We ran r²SCAN+U on TlAgPuBr5 in C2/c, no. 15 and found that its average QTAIM atomic volume of Tl is 35.1 Å³, its average QTAIM atomic volume of Ag is 24.8 Å³, its average QTAIM atomic volume of Pu is 21.8 Å³ and its average QTAIM atomic volume of Br is 40.2 Å³.

We ran r²SCAN+rVV10 on C2H8CuMoN2O4 in P21/c and found that its average QTAIM atomic volume of N is 11.8 Å³, its average QTAIM atomic volume of H is 4.6 Å³, its average QTAIM atomic volume of Cu is 9.7 Å³, its average QTAIM atomic volume of Mo is 11.3 Å³, its average QTAIM atomic volume of C is 7.5 Å³ and its average QTAIM atomic volume of O is 16.8 Å³.

We ran r²SCAN+U on K2AgPuCl6 in P21/c, no. 14 and found that its average QTAIM atomic volume of K is 21.8 Å³, its average QTAIM atomic volume of Ag is 19.9 Å³, its average QTAIM atomic volume of Pu is 20.3 Å³ and its average QTAIM atomic volume of Cl is 33.7 Å³.

We ran r²SCAN on InV9S12 in R-3 and found that its average QTAIM atomic volume of In is 31.3 Å³, its average QTAIM atomic volume of V is 9.7 Å³ and its average QTAIM atomic volume of S is 22.5 Å³.